Calculated properties

With r2SCAN, we obtain for LiPtTeO₆ (P3̄1c) a total spin moment per formula unit of 1.00 μB.
Calculations on Ca₄LaO₅ (I4/m) with r2SCAN yield a net magnetic moment of 0.00 μB per formula unit.
With r2SCAN, we obtain for Nb₃Be₃C (Fd3̄m) a magnetic moment per formula unit of 0.00 μB.
Calculations on inverse spinel nickel gallium oxide (P4₁22) with r2SCAN+U yield a magnetic moment of 0.00 μB per formula unit.
With r2SCAN+D4, we obtain for GeSi₄H₂ (P3̄m1) a total magnetic moment of 0.00 μB/formula unit.
With r2SCAN, we obtain for Mg₃Co₂Si (Fd3̄m) a magnetic moment of 0.00 μB/formula unit.
Calculations on Gd2Ni2Cl (P-6m2) with r2SCAN+rVV10 (remark: the magnetic order is undecided) yield a total spin moment of 14.93 μB per formula unit.
Calculations on CuAl2-type chromium diantimonide with LDA yield a net moment per formula unit of 1.92 μB.
With r2SCAN, we obtain for MnFe₃ (P6₃/mmc) a total spin moment per formula unit of 3.01 μB.
Calculations on WIr₂B₃ (R32) with r2SCAN yield a total magnetic moment per formula unit of 0.00 μB.
With r2SCAN+U, we obtain for Ni5Co3O10 (Cm) a magnetic moment of 1.10 μB per formula unit.
With r2SCAN, we obtain for CaP₅ (P2₁/m) a magnetic moment per formula unit of 0.00 μB.
With HSE06, we obtain for Na₃Ca(SO₄)₂F (Fmm2) a net magnetic moment per formula unit of 0.00 μB.
Calculations on Cs₂IrFCl₅ (I4mm) with r2SCAN yield a net moment of 1.00 μB per formula unit.
With r2SCAN+D4, we obtain for C₂H₇As (P1̄) a net moment of 0.00 μB per formula unit.
With r2SCAN+U, we obtain for AgCu₃O₂ (Cmce) a total magnetic moment of 0.00 μB/formula unit.